Formula, Symmetry, System, Method, Remark, Result
amorphous Si81Al12Y7 oxynitride with 66% N, -, -, r2SCAN+rVV10, a learned potential made the glass; this method failed its lab check; its conductivities tend to be low, AF thermal conductivity at 600 K 1.45 W/(m K)
U2PtC2, I4/mmm, -, CHGNet 0.3.0 (machine-learned potential), -, cell volume per atom 15 Å^3/atom
ordered Ba0.5Sr0.5Mg5, Pmmm, -, DFT (r2SCAN), -, hyperbolic bandwidth 0.00 eV; ⟨ε2^inter⟩ (800–2500 nm) 36
Sr2SeS, R-3m, -, hybrid DFT (HSE06), -, calculated minimum direct band gap 3.74 eV; calculated Eg (with SOC) 3.05 eV; calculated SOC-corrected minimum direct gap 3.66 eV
Ba2YScS5, Cmc21, p-type conduction, HSE06 + spin-orbit coupling, -, maximum S²σ/τ at room temperature 3.7 ×10¹⁰ W/(m K² s); maximum S²σ/τ at 600 K 7.7 ×10¹⁰ W/(m K² s); maximum S²σ/τ at 900 K 11 ×10¹⁰ W/(m K² s)
"InAs0.5P0.5/InAs0.875P0.125, coherently strained to (001)-oriented InAs0.875P0.125", -, -, HSE06 + spin-orbit coupling, -, ΔEc (second layer relative to the first layer) -0.172 eV; ΔEv (first layer relative to the second layer) -0.106 eV; calculated Eg(first layer) 0.697 eV; calculated Eg(second layer) 0.418 eV
YZn2, Imma, -, DFT (PBEsol), -, DOS near EF (about ±0.4 eV) 0.686 states/eV per atom; arithmetic mean of the Voigt and Reuss shear moduli 42.98 GPa; Young's modulus (Voigt–Reuss–Hill average) 108.4 GPa; highest Γ-point phonon frequency of the simulation cell 206.1 cm^-1; Poisson's ratio νH in the Hill approximation 0.261; longitudinal wave velocity of the polycrystalline aggregate 4.569 km s⁻¹
Pd7In, I4/mmm, under 7.5 GPa pressure, GFN1-xTB (tight binding), -, cell volume per atom 15 Å^3/atom
Am3TaO7, Cmcm, -, DFT (r2SCAN), -, cell volume per atom 14 Å^3/atom
iron(III) niobate, Pna21, -, r2SCAN+U, -, energy separation to the next valence band of the same spin 0.21 eV
Hf4Ru3Rh, I4/mmm, -, DFT (r2SCAN), -, electric field gradient Vzz at Hf -1.16 ×10²¹ V/m²; ηQ(Hf) 0.38; Hf quadrupolar coupling magnitude 94.4 MHz; highest NQR transition frequency for Hf 19.9 MHz; electric field gradient Vzz at Rh 0.13 ×10²¹ V/m²; ηQ(Rh) 0.00
NaNbSe2, P63/mmc, -, hybrid DFT (HSE06), -, calculated energy gap 1.0 eV
Ga2GeBi, I-42d, -, r2SCAN+rVV10, -, electric field gradient Vzz at Ga -6.29 ×10²¹ V/m²; ηQ(Ga) 0.72; Ga quadrupolar coupling magnitude 26.0 MHz; highest NQR transition frequency for Ga 14.1 MHz; electric field gradient Vzz at Ge -1.33 ×10²¹ V/m²; ηQ(Ge) 0.00
Ba5Sb3F, I4/mcm, T = 300 K, r2SCAN+rVV10, -, phonon frequency at which cumulative κ_lat reaches 50% of the total 31 cm^-1; phonon frequency at which cumulative κ_lat reaches 90% of the total 99 cm^-1
Zr4CuZn, P4/mcc, -, DFT (r2SCAN), -, average atomic basin volume of zirconium from Bader analysis 19.5 Å3; average atomic basin volume of copper from Bader analysis 18.8 Å3; average atomic basin volume of zinc from Bader analysis 19.6 Å3
HfZrCTe, P63mc, "P substituting for Te, 1/8 substitution", DFT (r2SCAN), -, substitutional energy -0.6 eV
BaPr2In2O7, P42/mnm, T = 300 K, DFT (r2SCAN), -, 100 × F_cubic/F_harmonic at classical thermal displacements 16; percent 4-phonon contribution to τ⁻¹ of heat-carrying phonons 6; tunnelling contribution as a percentage of thermal conductivity 22
Mn2CrGe, Fm-3m, -, DFT (r2SCAN), -, magnetization 0.79 T; spin polarization ratio at the Fermi level -49 %
LaPdAu4, P-6m2, -, DFT (r2SCAN), -, room-temperature resistivity 35 μΩ-cm
Ca3Pd2Zn9, Immm, -, DFT (r2SCAN), -, nearest-neighbour Zn–Zn distance 2.54 Å; minimum palladium–zinc bond distance d_min 2.61 Å; minimum calcium–zinc bond distance d_min 3.00 Å
CdH2SeBr2, Cmc21, -, r2SCAN+rVV10, -, calculated minimum direct band gap 3.36 eV
V3MnIr4, Cmmm, -, DFT (r2SCAN), -, elastic constant C11 386 GPa; elastic constant C12 193 GPa; elastic constant C13 223 GPa; elastic constant C22 365 GPa; elastic constant C23 189 GPa; elastic constant C33 342 GPa
CuIn3Sn, C2/m, -, DFT (r2SCAN), -, average atomic basin volume of copper from Bader analysis 15.4 Å3; average atomic basin volume of indium from Bader analysis 25.4 Å3; average atomic basin volume of tin from Bader analysis 25.5 Å3
SrPdO(AsO4), C2/c, -, DFT (r2SCAN), -, electric field gradient Vzz at Sr 3.28 ×10²¹ V/m²; ηQ(Sr) 0.71; Sr quadrupolar coupling magnitude 24.2 MHz; highest NQR transition frequency for Sr 3.87 MHz; electric field gradient Vzz at As 6.23 ×10²¹ V/m²; ηQ(As) 0.51
RbPrS2, R-3m, holes, r2SCAN + spin-orbit coupling, -, "S (300 K, doping 1e+18 cm⁻³) 520 uV/K; S (300 K, doping 1e+19 cm⁻³) 327 uV/K; S (300 K, doping 1e+20 cm⁻³) 166 uV/K; S (300 K, doping 1e+21 cm⁻³) 72 uV/K"
Co2Ni, Cmcm, "double counting: fixed, bands: pbesol, kelvin: 600", "PBEsol+DMFT at 600 K with a fixed double counting, paramagnetic", -, charge gap of the paramagnetic DMFT solution 0.0 eV; m*/m_band (DMFT) 2.21; Sommerfeld constant per formula unit calculated within DMFT 56.6 mJ/(mol K²); largest screened local moment along one axis from paramagnetic DMFT 0.87 μ_B; maximum instantaneous local moment along a single axis (DMFT) 1.64 μ_B
"film of TiRe(100) on Cu(111), fit 3", -, -, r2SCAN+rVV10, -, W_sep 4.18 J m⁻²; shortest interfacial contact distance 2.54 Å; contact potential difference -0.243 eV
NiPt2Se6, C2/m, -, hybrid DFT (HSE06), -, calculated minimum direct band gap 0.46 eV; calculated Eg (with SOC) 0.13 eV; calculated SOC-corrected minimum direct gap 0.42 eV
Sc2AsS, R-3m, (10-14) surface, DFT (LDA), -, E_surf 0.8 J m⁻²
anatase titanium dioxide, -, "La–vacancy pair moving on the Ti sublattice, charge state -5", RPA+ on r2SCAN's orbitals, this method missed its lab check, E_mig for diffusion along [1 0 0] 2.15 eV
PdZnO2, R-3m, "[1-100], [0001] shear strain component = +3.6%", PBEsol+DMFT, -, largest long-lived d-shell local moment in the paramagnetic state 0.066 μ_B; largest instantaneous d-electron local moment 0.944 μ_B; quasiparticle mass enhancement factor m*/mb 1.074
CsRb3V4F12, P63/mmc, -, hybrid DFT (HSE06), -, E_form -3.1 eV/atom